[r2SCAN with HSE06 band edges] gallium(III) arsenide, Na-on-Ga substitution (remark: further charges may be stable): zero-phonon line energy E_ZPL for capture of a hole by the defect with charge -2 = 0.68 eV, reorganization energy for hole capture by the q = -2 defect = 0.23 eV, average phonon energy for hole capture in charge state -2 = 15 meV, lower-bound Huang-Rhys factor for capture of a hole by the defect with charge -2 = 15.6, photoluminescence peak energy for radiative recombination of a valence-band hole with the defect in charge state -2 = 0.45 eV
[r2SCAN with HSE06 band edges] Ca₃VN₃ (#63), N monovacancy, site 8g at 0.19 0.62 0.25: zero-phonon line energy E_ZPL for capture of a hole by the defect with charge 0 = 1.20 eV, reorganization energy for hole capture by the q = 0 defect = 0.31 eV, average phonon energy for hole capture in charge state 0 = 53 meV, lower-bound Huang-Rhys factor for capture of a hole by the defect with charge 0 = 5.8, classical activation energy for non-radiative capture of a hole by the defect with charge 0 = 0.64 eV, photoluminescence peak energy for radiative recombination of a valence-band hole with the defect in charge state 0 = 0.89 eV
[r2SCAN with HSE06 band edges] Hf₃GeO₈ (#121), Nb-on-Hf substitution, site 4d at 0 0.5 0.25 (remark: further charges may be stable): zero-phonon line energy E_ZPL for capture of a hole by the defect with charge 0 = 3.90 eV, reorganization energy for hole capture by the q = 0 defect = 0.94 eV, average phonon energy for hole capture in charge state 0 = 78 meV, lower-bound Huang-Rhys factor for capture of a hole by the defect with charge 0 = 12.1, photoluminescence peak energy for radiative recombination of a valence-band hole with the defect in charge state 0 = 2.96 eV
[r2SCAN with HSE06 band edges] Mg2VN3 (Cmc21), V vacancy (remark: further charges may be stable): zero-phonon line energy E_ZPL for capture of a hole by the defect with charge 0 = 2.10 eV, reorganization energy for hole capture by the q = 0 defect = 0.59 eV, average phonon energy for hole capture in charge state 0 = 102 meV, lower-bound Huang-Rhys factor for capture of a hole by the defect with charge 0 = 5.8, classical activation energy for non-radiative capture of a hole by the defect with charge 0 = 0.96 eV, photoluminescence peak energy for radiative recombination of a valence-band hole with the defect in charge state 0 = 1.51 eV
[r2SCAN with HSE06 band edges] LaAgOTe (#129), O-on-Te antisite: 0–0 transition energy for electron capture starting from charge state 0 = 1.32 eV, dFC (electron capture, initial charge state 0) = 0.48 eV, PL band maximum ħω_max for radiative capture of a CBM electron in charge state 0 = 0.84 eV, free-to-bound emission linewidth at 300 K (electron capture in charge state 0) = 0.38 eV